DFT results

Formula  Space group  System  Functional  VBM depth below vacuum [eV]
AgMg2InS4  I-42m  (001) surface, ending in half a plane of Mg over 2 S, from the bulk band edges  r²SCAN  5.70
SrLaAsS  F-43m  (100) surface  r²SCAN  3.91
Sc3AuO6  P-1, No. 2  (1 1 0) face, terminated by O over O and O, from the bulk band edges  HSE  7.45
hexagonal sodium bismuthide  P63/mmc, No. 194  (0001) face, terminated by Na over NaBi, from the bulk band edges  r2SCAN+rVV10  2.91
lithium ozonide  Imm2, No. 44  (1 1 0) face, terminated by O over LiO, from the bulk band edges  HSE  7.51
PdBa2O3  Immm, No. 71  (1 0 1) face, terminated by Ba over O, from the bulk band edges  HSE  2.79
silver metaborate  Cc, No. 9  (0 1 0) face, terminated by Ag over O, from the bulk band edges  r²SCAN  4.99
PtSr8Si2O14  C2, No. 5  (2 0 -1) face, terminated by O over SiO, from the bulk band edges  HSE  5.86